{"formula": "Fe6Co4MnNi", "sg": "C2/m", "xc": "r2SCAN", "minimum optical phonon frequency ω_min at the Γ point (imaginary modes negative) [cm^-1]": 139.2}
{"formula": "Sr4N2AtBr", "sg": "R-3m", "xc": "r²SCAN+rVV10 shifted to the HSE06 gap", "direct optical absorption onset E_onset at 1 μm⁻¹ [eV]": 2.79, "computed absorption onset relative to the band gap [eV]": 0.11, "direct optical absorption onset E_onset at 10 μm⁻¹ [eV]": 3.43, "α_dir(589 nm) [per μm]": 0.00, "theoretical maximum power conversion efficiency of a 0.5 μm thick solar cell from direct absorption [%]": 7.0}
{"formula": "RbHP2O6", "sg": "C2/c", "xc": "r2SCAN", "zz component of the Rb electric-field-gradient tensor in its principal axis system [×10²¹ V/m²]": -5.05, "EFG asymmetry parameter η at the Rb site": 0.23, "Rb quadrupolar coupling magnitude [MHz]": 16.3, "highest pure quadrupole resonance frequency of rubidium [MHz]": 8.23, "zz component of the H electric-field-gradient tensor in its principal axis system [×10²¹ V/m²]": 0.58, "EFG asymmetry parameter η at the H site": 0.40}
{"formula": "AlCl4", "sg": "C2/m", "xc": "r²SCAN+rVV10", "zz component of the Al electric-field-gradient tensor in its principal axis system [×10²¹ V/m²]": 0.045, "EFG asymmetry parameter η at the Al site": 0.46, "Al quadrupolar coupling magnitude [MHz]": 0.158, "highest pure quadrupole resonance frequency of aluminum [MHz]": 0.046}
{"formula": "C16H20Cl2NiO10", "sg": "P-1", "xc": "HSE06", "computed minimum direct band gap [eV]": 4.50}
{"formula": "Cd2SnSiP4", "sg": "I-4", "case": "pair: Si Sn", "xc": "a learned potential", "lowest two-atom swap energy from a machine-learned potential (MLIP-relaxed cells, no DFT relaxation) [eV]": 0.19, "energy above the parent crystal of the most favorable other chemical ordering, from a machine-learning interatomic potential in cells optimized by it and not by DFT (smallest cells, or any if clearly below the parent) [meV atom⁻¹]": 1}
{"formula": "Y5Ga3", "sg": "P4/ncc", "case": "(101) surface, ending in 2 Y over Y", "xc": "r2SCAN", "mean of the two principal surface stresses (tension positive) [N/m]": 1.0}
{"formula": "TaCoIrAl5", "sg": "P2", "case": "P2 order", "xc": "HSE06", "DOS within ~0.4 eV of EF [states/eV per atom]": 0.354}
{"formula": "C6H6CdINO3", "sg": "P-1", "xc": "r²SCAN + SOC", "spin-orbit-induced spin splitting in the valence band [meV]": 0.00, "valence-band spin-splitting constant [eV Å]": 0.00, "conduction-band spin splitting Δc [meV]": 0.00, "spin-splitting coefficient α for conduction electrons [eV Å]": 0.00}
{"formula": "Si2N2O", "sg": "Cmc21", "case": "phosphorus atom occupying a silicon lattice site (PSi)", "xc": "r2SCAN", "remark": "some electrons of P_Si(-3) may be the host's own", "metastable ε(−2/−3) − Ev [eV]": 5.00}
{"formula": "RbZn4P3", "sg": "R-3m", "case": "neutral zinc monovacancy (VZn) (4-fold site), 32-atom cell, from the pure elements", "xc": "LDA", "remark": "doubtful: it includes the strain energy of another functional's geometry", "defect formation enthalpy ΔHf [eV]": 0.98}
{"formula": "β-Ga2O3", "sg": "C2/m", "case": "Be on Ga's site next to Be on Ga's site", "xc": "PBE0", "remark": "the host may rearrange around Be_Ga–Be_Ga(+2); the host may rearrange around Be_Ga–Be_Ga(+1)", "ε(+2/+1) − Ev [eV]": 0.86}